Computed values

clinopyroxene NiCaGe2O6 was studied in Boltzmann equation in r²SCAN+U (remark: without scattering by spins), where its κ_lat anisotropy ratio (max/min) at room temperature from BTE calculations using r2SCAN with a Hubbard U correction equals 1.60, its minimum over directions of the lattice thermal conductivity κl at room temperature from Boltzmann transport using r2SCAN with a Hubbard U correction equals 4.61 W m⁻¹ K⁻¹ and its isotropically averaged lattice contribution to the thermal conductivity at room temperature (DFT+U, r2SCAN functional) equals 5.77 W m⁻¹ K⁻¹.